Simulation summary

compound, symmetry, theory, remark, result
Hg5Re2O10, "P2_1/c, No. 14", r2SCAN+rVV10, -, unit-cell volume 581.4 Å³; number of formula units Z 2
olivine NaYbGeO4, -, r²SCAN, -, unit-cell volume 375.5 Å³; number of formula units Z 4; volume per atom 13.41 Å³
CsSn7Se14, R-3, r2SCAN+rVV10, -, unit-cell volume (hexagonal axes) 2385 Å³; number of atoms in the cell 66
Y3Ga2SnGe, "Cm, No. 8", LDA, -, unit-cell volume 308.9 Å³; number of formula units Z 2; volume per atom 22.07 Å³
Y3Co2Pd, "P4/mmm, No. 123", GGA-PBEsol, -, unit-cell volume 113.3 Å³; number of formula units Z 1
Zr2TiBi, "Cmcm, No. 63", SOGGA11, doubtful: it relaxed to a cell whose proportions differ from the given one's by over 8%, unit-cell volume 370.2 Å³; number of atoms in the cell 16
InClBr2, "P1, No. 1", rVV10, -, unit-cell volume (8 atoms) 241.5 Å³
WTeSe4, "P2/m, No. 10", r2SCAN+rVV10, -, unit-cell volume 151.2 Å³; number of formula units Z 1; volume per atom 25.20 Å³
ZrTi3Fe2, "P4/mmm, No. 123", r²SCAN, -, unit-cell volume 93.24 Å³; number of formula units Z 1; volume per atom 15.54 Å³
CSi3O8, "P-4, No. 81", GGA-PBEsol, -, unit-cell volume (12 atoms) 146.5 Å³
Y4Au3Li, P4/mmm, GGA-PBEsol, -, unit-cell volume 183.5 Å³; number of formula units Z 1
Ga2AlPTe3, "Cm, No. 8", LDA, -, unit-cell volume 372.7 Å³; number of formula units Z 2